formula, space group, theory, total magnetic moment per formula unit [μB]
Mg3RuIr6ZnP6, R-3m, PBEsol, 0.00
Li2CoZnH6, Fm-3m, PBEsol, 0.00